Computed values

Q: What does HSEsol give for NaCl-type MgTe?
A: The unit cell volume (8 atoms) is 204.5 Å³.

Task: estimate the r2SCAN+rVV10 result for GaC2H6TeCl [P1].
Answer: unit cell volume 158.3 Å³ and number of formula units Z 1

Q: What does DFT (PBEsol) give for LaBiAl2O6 [R3]?
A: The unit cell volume (hexagonal axes) is 325.4 Å³ and the number of atoms in the cell is 30.

Task: estimate the MACE-MPA-0 (machine-learned potential) result for Ti3Co3SiGe2 [P-6].
Answer: unit cell volume (9 atoms) 121.9 Å³ and volume per atom 13.54 Å³